Computed values

## In3Ir2Sr4 (space group C2/m, monoclinic)
DFT (r2SCAN) results
shear modulus G: 20.6 GPa
Young modulus: 52.5 GPa
lateral contraction ratio ν: 0.28
crystal density: 6.71 g cm⁻³
modulus of hydrostatic compression: 37.1 GPa
A^U: 1.3

## Ni6MnAs (space group P4/mmm, tetragonal)
DFT (r2SCAN) results
Drude plasma energy ħΩ_p: 4.13 eV
rms electron group velocity at EF: 3.69 ×10⁵ m/s
ρ0λ product: 12.3 ×10⁻¹⁶ Ω m²
ħω_p,min: 4.04 eV
largest principal plasma frequency: 4.31 eV
best-axis ρλ: 11.3 ×10⁻¹⁶ Ω m²

## ZrTe5 (space group Cmcm, orthorhombic), T/K = 600
r²SCAN+rVV10 results
lattice heat conductivity: 1.0 W/m-K
isotope-pure lattice thermal conductivity (LTC): 1.0 W/m-K
κL at 100 nm grain size: 0.87 W/m-K
lattice thermal diffusivity αL: 0.83 mm²/s
CV per unit volume: 1.21 MJ/(m³ K)
heat-capacity-weighted mean anharmonic linewidth relative to frequency (%): 4.8

## α-ZnAl2S4(100)/cubic In2O3(100) junction
r²SCAN+rVV10 results
d_min (film–substrate): 1.77 Å